- orthorhombic CaTiO₃ (100)/cubic GaSb (110) heterojunction: r2SCAN+rVV10 with HSE06 band edges valence offset (film less substrate) -3.88 eV, conduction offset (film less substrate) -0.565 eV
- SrNiF6 in R-3: LDA+U electron effective mass 3.02 electron masses
- La₄ZnSn₃ in Pmm2: r2SCAN meta-GGA nearest neighbours (Zn–Sn) 2.85 Å, nearest neighbours (Sn–Sn) 3.00 Å, nearest neighbours (La–Sn) 3.32 Å, nearest neighbours (La–Zn) 3.32 Å
- MgS in R3m, S vacancy (V_S), on the 3a site, fractional coordinates 0, 0, 0.31: r2SCAN with HSE06 band edges zero phonon line (hole capture at charge +1) 2.42 eV, relaxation energy (hole capture at charge +1) 1.37 eV, mean phonon energy (hole capture at charge +1) 27 meV, lower bound on the Huang Rhys factor (hole capture at charge +1) 51.5, classical barrier to nonradiative capture (hole capture at charge +1) 0.20 eV, emission peak if radiative (hole capture at charge +1) 1.05 eV
- C₁₃H₁₉NO₄S in P2₁: HSE06 hybrid DFT calculated least direct gap 4.87 eV, calculated band gap with spin-orbit coupling 4.87 eV
- PdAgAu in I4mm: r2SCAN meta-GGA electrons per atom (filled shells, Pd 4d) 9.5, band centre from the Fermi level (filled shells, Pd 4d) -2.08 eV, electrons per atom (filled shells, Ag 4d) 9.9, band centre from the Fermi level (filled shells, Ag 4d) -4.41 eV, electrons per atom (filled shells, Au 5d) 9.8, band centre from the Fermi level (filled shells, Au 5d) -4.18 eV
- V₁.₂₅Mn₃.₇₅SiB₂ in I4/mcm, randomly mixed alloy: r2SCAN meta-GGA mixing energy 10.2 meV/atom, interaction parameter 0.087 eV per shared site, net spin moment 0.89 μB/atom, density 6.37 g/cm³, volume above Vegard's law 0.4 %
- inverse perovskite La₃InO, under uniaxial strain of +0.75% in the [110] direction: MN15-L density of states within about 0.2 eV of the Fermi level 0.574 states/eV per atom